Computed values

Bi2OS2 [P21/c]
functional: r2SCAN
unit cell volume: 439.7 Å³
number of formula units Z: 4

Sc7SiS5 [Cmcm]
functional: r2SCAN
unit-cell volume: 960.4 Å³
number of formula units Z: 4
volume per atom: 18.47 Å³

dibismuth tritelluride [R-3m]
functional: PBE+D3(BJ)
volume of the conventional unit cell (hexagonal axes): 504.6 Å³
number of formula units Z: 3

Cu3MgO6H6Cl2 [P-3m1]
functional: revPBE
cell volume V (18 atoms): 211.7 Å³

SnGe3S4 [Pm]
functional: rev-vdW-DF2
unit-cell volume: 174.9 Å³
number of formula units Z: 1

ScZr5Al3 [P63/mcm]
functional: r2SCAN
unit cell volume: 371.5 Å³
number of formula units Z: 2

In3Al2P2Sb3 [R3m]
functional: N12
conventional cell volume (hexagonal axes, 30 atoms): 843.8 Å³
volume per atom: 28.13 Å³

In2Ga2SbAsBi2 [R3m]
functional: r2SCAN
cell volume (hexagonal axes): 1541 Å³
number of atoms in the cell: 48
volume per atom: 32.10 Å³

LiAl3 [P63/mmc]
functional: revPBE
cell volume V (Z = 2): 132.4 Å³

PdCdF6 [R-3]
functional: r²SCAN+rVV10
unit cell volume (hexagonal axes): 312.5 Å³
number of formula units Z: 3

AlGa2As3 [P3m1]
functional: MACE-MPA-0 (machine-learned potential)
volume of the conventional unit cell (6 atoms): 141.3 Å³

Fe2Co3Ni3 [P-4m2]
functional: PET-OMat-S (machine-learned potential)
cell volume V: 88.02 Å³
number of formula units Z: 1

orthorhombic antimony(III) selenide [Pnma]
functional: AM05
cell volume V: 554.0 Å³
number of formula units Z: 4

pentalithium aluminate [Pbca]
functional: r2SCAN
volume of the conventional unit cell (80 atoms): 732.8 Å³

Sn4Se2STe [Cmmm]
functional: B3LYP
volume of the unit cell: 480.9 Å³
number of formula units Z: 2
volume per atom: 30.06 Å³

W10Se19 [Imm2]
functional: r²SCAN+rVV10
volume of the unit cell (116 atoms): 2473 Å³